First-principles data

We ran AMSET (on r²SCAN's bands) on BaCu2S2 (#141) (light: 405, lifetime: 1, gap: HSE06, bands: semilocal) and found that its hole mobility in the cell is 4.6 cm² V⁻¹ s⁻¹.